- monoclinic Ag3BrF3 (C2/m): DFT (r2SCAN) first-neighbor distance r(Ag–F) 2.17 angstrom, first-neighbor distance r(Ag–Br) 2.69 angstrom
- tetragonal ScMgCo4B4 (P4/mmm): DFT (r2SCAN) smallest boron–boron separation d_min 1.97 angstrom, first-neighbor distance r(Co–B) 2.02 angstrom, first-neighbor distance r(Mg–B) 2.64 angstrom, first-neighbor distance r(Sc–B) 2.65 angstrom
- Ba3Rh2H12 (P-3m1): DFT (r2SCAN) first-neighbor distance r(Rh–H) 1.64 angstrom, first-neighbor distance r(Ba–H) 2.74 angstrom
- CaMgIn6 (P4/mmm): DFT (r2SCAN) smallest indium–indium separation d_min 3.22 angstrom, first-neighbor distance r(Mg–In) 3.22 angstrom, first-neighbor distance r(Ca–In) 3.32 angstrom
- tetragonal Ni5ZnAl2 (I4/mmm): DFT (r2SCAN) first-neighbor distance r(Ni–Al) 2.43 angstrom, smallest nickel–nickel separation d_min 2.45 angstrom, first-neighbor distance r(Ni–Zn) 2.45 angstrom
- rhombohedral Sr3PaO6 (R-3): DFT (r2SCAN) first-neighbor distance r(Pa–O) 2.14 angstrom, first-neighbor distance r(Sr–O) 2.47 angstrom
- Cu5Au4Zn (C2/m): DFT (r2SCAN) first-neighbor distance r(Cu–Au) 2.61 angstrom, smallest copper–copper separation d_min 2.65 angstrom, first-neighbor distance r(Cu–Zn) 2.69 angstrom
- monoclinic BaMg3(P2O7)2 (P2_1/c): DFT (r2SCAN) first-neighbor distance r(P–O) 1.51 angstrom, first-neighbor distance r(Mg–O) 2.06 angstrom, first-neighbor distance r(Ba–O) 2.71 angstrom
- Y3O3Se (R-3): DFT (r2SCAN) first-neighbor distance r(Y–O) 2.25 angstrom, first-neighbor distance r(Y–Se) 2.94 angstrom
- tetragonal Ti5NbCo4 (P4/mmm): DFT (r2SCAN) first-neighbor distance r(Ti–Co) 2.58 angstrom, first-neighbor distance r(Ti–Nb) 2.90 angstrom
- orthorhombic MoRu6Al5 (Immm): DFT (r2SCAN) first-neighbor distance r(Ru–Al) 2.59 angstrom, first-neighbor distance r(Mo–Ru) 2.60 angstrom
- RbSm3F10 (Fm-3m): DFT (r2SCAN) first-neighbor distance r(Sm–F) 2.27 angstrom, first-neighbor distance r(Rb–F) 2.86 angstrom
- cubic Y2ZnSe4 (Fd-3m): r2SCAN+rVV10 first-neighbor distance r(Zn–Se) 2.49 angstrom, first-neighbor distance r(Y–Se) 2.84 angstrom
- Au3GaSn (P21/m): DFT (r2SCAN) first-neighbor distance r(Au–Ga) 2.63 angstrom, first-neighbor distance r(Au–Sn) 2.75 angstrom
- La7Ir4Pd (Cm): DFT (r2SCAN) first-neighbor distance r(La–Ir) 2.83 angstrom, first-neighbor distance r(La–Pd) 2.98 angstrom
- triclinic C16H28O2S2Si4 (P-1): r2SCAN+rVV10 first-neighbor distance r(H–C) 1.08 angstrom, smallest carbon–carbon separation d_min 1.38 angstrom, first-neighbor distance r(Si–O) 1.64 angstrom, first-neighbor distance r(C–S) 1.72 angstrom
- orthorhombic La3Ir4P4 (Immm): DFT (r2SCAN) first-neighbor distance r(Ir–P) 2.36 angstrom, first-neighbor distance r(La–P) 3.09 angstrom, first-neighbor distance r(La–Ir) 3.13 angstrom
- SrPtSn2Si (I4mm): DFT (r2SCAN) first-neighbor distance r(Pt–Si) 2.32 angstrom, first-neighbor distance r(Pt–Sn) 2.70 angstrom, first-neighbor distance r(Sr–Si) 3.43 angstrom
- tetragonal KInGe (P4/nmm): DFT (r2SCAN) first-neighbor distance r(In–Ge) 2.86 angstrom, first-neighbor distance r(K–Ge) 3.46 angstrom
- orthorhombic Cs3AuCl2 (Immm): r2SCAN+rVV10 first-neighbor distance r(Cs–Cl) 3.44 angstrom, first-neighbor distance r(Cs–Au) 3.49 angstrom
- BiNiPoO6 (P-31c): r2SCAN+U first-neighbor distance r(Ni–O) 2.04 angstrom, first-neighbor distance r(Po–O) 2.06 angstrom, first-neighbor distance r(Bi–O) 2.26 angstrom
- tetragonal Sr2Pd4AuBi3 (P-4m2): r2SCAN+rVV10 first-neighbor distance r(Pd–Bi) 2.66 angstrom, first-neighbor distance r(Pd–Au) 2.71 angstrom, first-neighbor distance r(Sr–Au) 3.54 angstrom
- tetragonal Al2CS (I-42d): DFT (r2SCAN) first-neighbor distance r(Al–C) 1.95 angstrom, first-neighbor distance r(Al–S) 2.38 angstrom
- tetragonal Zr2Ni2GaBi (I-42d): DFT (r2SCAN) first-neighbor distance r(Zr–Ni) 2.53 angstrom, first-neighbor distance r(Ni–Ga) 2.59 angstrom, first-neighbor distance r(Ni–Bi) 2.66 angstrom
- Rb6NpO6 (R-3): DFT (r2SCAN) first-neighbor distance r(Np–O) 2.10 angstrom, first-neighbor distance r(Rb–O) 2.73 angstrom
- rhombohedral CaSnN2 (R-3m): DFT (r2SCAN) first-neighbor distance r(Sn–N) 2.26 angstrom, first-neighbor distance r(Ca–N) 2.46 angstrom
- Ag4TiSe4 (I-42m): r2SCAN+rVV10 first-neighbor distance r(Ti–Se) 2.44 angstrom, first-neighbor distance r(Ag–Se) 2.62 angstrom
- trigonal RbBi(SeO4)2 (P-3): DFT (r2SCAN) first-neighbor distance r(Se–O) 1.62 angstrom, first-neighbor distance r(Bi–O) 2.34 angstrom, first-neighbor distance r(Rb–O) 3.14 angstrom
- K2FeO4 (Pnma): r2SCAN+U first-neighbor distance r(Fe–O) 1.63 angstrom, first-neighbor distance r(K–O) 2.70 angstrom
- monoclinic Zr2RhIrBi2 (Pm): DFT (r2SCAN) first-neighbor distance r(Rh–Bi) 2.76 angstrom, first-neighbor distance r(Zr–Ir) 2.77 angstrom, first-neighbor distance r(Zr–Rh) 2.77 angstrom, first-neighbor distance r(Ir–Bi) 2.78 angstrom
- cubic Mg4As3 (I-43d): DFT (r2SCAN) first-neighbor distance r(Mg–As) 2.76 angstrom
- monoclinic Ca2Ta2O7 (C2/m): DFT (r2SCAN) first-neighbor distance r(Ta–O) 1.84 angstrom, first-neighbor distance r(Ca–O) 2.27 angstrom